First-principles data

DFT-HSE06 run on beta-hafnium chloronitride finished: theoretical energy gap = 3.33 eV; vs measured: band gap = 3.5 eV (β, indirect, approximate)
optB88-vdW run on Zr2IrRu3 [R-3m], +0.75% biaxial strain in the (0001) plane (remark: doubtful: the average over energy may be far from the value at the Fermi level itself, and can even change the other way) finished: near-Fermi-level density of states (DOS, window half-width ≈ 0.2 eV) = 1.160 states/eV per atom
r2SCAN+rVV10 run on non-crystalline SnInOx (Sn:In = 65:35) (remark: a learned potential made the glass) finished: density ρ = 6.69 g/cm³
DFT-r2SCAN run on anatase TiO2 [I41/amd], N on O's site finished: transition level ε(−/5+) measured from the VBM = 1.31 eV